First-principles data

According to r2SCAN, CaPd2P2 (space group I4/mmm) has an rms vibrational amplitude of calcium along a single axis at T = 0 K of 0.051 angstrom, an rms vibrational amplitude of palladium along a single axis at T = 0 K of 0.043 angstrom and an rms vibrational amplitude of phosphorus along a single axis at T = 0 K of 0.049 angstrom.
According to r2SCAN+rVV10, perovskite BaZrS3 (space group Pnma) has an rms vibrational amplitude of barium along a single axis at T = 0 K of 0.044 angstrom, an rms vibrational amplitude of zirconium along a single axis at T = 0 K of 0.039 angstrom and an rms vibrational amplitude of sulfur along a single axis at T = 0 K of 0.056 angstrom.
According to r2SCAN+rVV10, cubic SnNa8Sb4 (space group Fd-3m) has an rms vibrational amplitude of sodium along a single axis at T = 0 K of 0.079 angstrom, an rms vibrational amplitude of tin along a single axis at T = 0 K of 0.042 angstrom and an rms vibrational amplitude of antimony along a single axis at T = 0 K of 0.044 angstrom.
At the r2SCAN+rVV10 level, monoclinic In2Ag2SeS3 (space group C2) shows an rms vibrational amplitude of silver along a single axis at T = 0 K of 0.058 angstrom, an rms vibrational amplitude of indium along a single axis at T = 0 K of 0.044 angstrom, an rms vibrational amplitude of selenium along a single axis at T = 0 K of 0.047 angstrom and an rms vibrational amplitude of sulfur along a single axis at T = 0 K of 0.055 angstrom.
At the r2SCAN level, trigonal Bi2CaO6 (space group P-31m) shows an rms vibrational amplitude of calcium along a single axis at T = 0 K of 0.049 angstrom, an rms vibrational amplitude of bismuth along a single axis at T = 0 K of 0.029 angstrom and an rms vibrational amplitude of oxygen along a single axis at T = 0 K of 0.058 angstrom.
According to r2SCAN+rVV10, monoclinic AlAgTeS (space group Cc) has an rms vibrational amplitude of silver along a single axis at T = 0 K of 0.054 angstrom, an rms vibrational amplitude of aluminum along a single axis at T = 0 K of 0.054 angstrom, an rms vibrational amplitude of tellurium along a single axis at T = 0 K of 0.041 angstrom and an rms vibrational amplitude of sulfur along a single axis at T = 0 K of 0.054 angstrom.
According to r2SCAN, PbSbO2Cl (space group Cmcm) has an rms vibrational amplitude of lead along a single axis at T = 0 K of 0.037 angstrom, an rms vibrational amplitude of antimony along a single axis at T = 0 K of 0.035 angstrom, an rms vibrational amplitude of oxygen along a single axis at T = 0 K of 0.060 angstrom and an rms vibrational amplitude of chlorine along a single axis at T = 0 K of 0.066 angstrom.
According to r2SCAN+rVV10, BaMgTe2 (space group Pnma) has an rms vibrational amplitude of barium along a single axis at T = 0 K of 0.043 angstrom, an rms vibrational amplitude of magnesium along a single axis at T = 0 K of 0.072 angstrom and an rms vibrational amplitude of tellurium along a single axis at T = 0 K of 0.042 angstrom.
At the r2SCAN level, orthorhombic AlAgSeS (space group I212121) shows an rms vibrational amplitude of silver along a single axis at T = 0 K of 0.056 angstrom, an rms vibrational amplitude of aluminum along a single axis at T = 0 K of 0.053 angstrom, an rms vibrational amplitude of selenium along a single axis at T = 0 K of 0.045 angstrom and an rms vibrational amplitude of sulfur along a single axis at T = 0 K of 0.054 angstrom.
According to r2SCAN+rVV10, rhombohedral DyCsS2 (space group R-3m) has an rms vibrational amplitude of cesium along a single axis at T = 0 K of 0.045 angstrom, an rms vibrational amplitude of dysprosium along a single axis at T = 0 K of 0.034 angstrom and an rms vibrational amplitude of sulfur along a single axis at T = 0 K of 0.052 angstrom.
At the r2SCAN level, tetragonal IrNi8 (space group I4/mmm) shows an rms vibrational amplitude of nickel along a single axis at T = 0 K of 0.039 angstrom and an rms vibrational amplitude of iridium along a single axis at T = 0 K of 0.027 angstrom.
According to r2SCAN, SrZn2 (space group Imma) has an rms vibrational amplitude of strontium along a single axis at T = 0 K of 0.047 angstrom and an rms vibrational amplitude of zinc along a single axis at T = 0 K of 0.053 angstrom.